optPBE-vdW run on MgHgO2 (R-3m), copper-for-magnesium substitution (Cu_{Mg}), 1-in-13 replacement (remark: doubtful: it includes the strain energy of another functional's geometry) finished: energy of substitution = 5.27 eV
TM run on magnesium tetraboride (Pnma), silver-for-magnesium substitution (Ag_{Mg}), 1-in-8 replacement (remark: doubtful: it includes the strain energy of another functional's geometry) finished: energy of substitution = 2.18 eV
MACE-MPA-0 (machine-learned potential) run on Sr2ZnNSb (P21/m), cadmium-for-zinc substitution (Cd_{Zn}), 1-in-8 replacement finished: energy of substitution = 0.74 eV
DFT-PBEsol run on AuCu I, mercury-for-gold substitution (Hg_{Au}), 1-in-16 replacement (remark: doubtful: two programs disagree under PBEsol) finished: energy of substitution = 0.43 eV
PET-OMat-S (machine-learned potential) run on tricopper silicide (Pmmn), silver-for-copper substitution (Ag_{Cu}) (site 1 of 2), 1-in-24 replacement finished: energy of substitution = 0.74 eV
r²SCAN+rVV10 run on VPt7Ge2 (I4/mmm), hafnium-for-vanadium substitution (Hf_{V}), 1-in-5 replacement (remark: doubtful: it includes the strain energy of another functional's geometry) finished: energy of substitution = -2.63 eV
DFT-r2SCAN run on Pb6Se5Te (Pmmm), arsenic-for-selenium substitution (As_{Se}) (site 2 of 3), 1-in-20 replacement (remark: doubtful: the k-mesh, or the interpolation on it, may be too coarse) finished: energy of substitution = 1.55 eV
r²SCAN+SOC run on Ag2SnSSe2 (Cm), mercury-for-silver substitution (Hg_{Ag}), 1-in-12 replacement (remark: doubtful: it includes the strain energy of another functional's geometry) finished: energy of substitution = 0.45 eV
DFT (LDA) run on CoGaSn (F-43m), Zn substituting for Ga, 1 in 8 (remark: doubtful: it includes the strain energy of another functional's geometry) finished: energy of substitution = 0.42 eV
DFT-HSE06 run on LaCuO3 (R-3c), tellurium-for-copper substitution (Te_{Cu}), 1-in-8 replacement (remark: doubtful: it includes the strain energy of another functional's geometry) finished: energy of substitution = -5.58 eV
rev-vdW-DF2 run on PdNi3GeSi3 (R3), gold-for-palladium substitution (Au_{Pd}), 1-in-4 replacement (remark: doubtful: it includes the strain energy of another functional's geometry) finished: energy of substitution = 1.88 eV
PET-MAD-S 1.6 (machine-learned potential) run on Sn2Ge3S2Se3 (Cm), gallium-for-germanium substitution (Ga_{Ge}) (site 1 of 3), 1-in-9 replacement finished: energy of substitution = -0.61 eV